crystal	symmetry	theory	cell volume V [Å³]	number of formula units Z
MoSnS₄	Amm2, no. 38	rVV10	261.8	2